Compound  Space group  Method  Unit cell volume [Å³]  Number of formula units Z
CuPbAl2S5  P3m1  DFT-LDA  159.3  1